* MnAs₂O₆ (P3̄1m), magnetic moments in a 120° spiral: PBEsol mean nearest-neighbour (NN) spacing 1.891 Å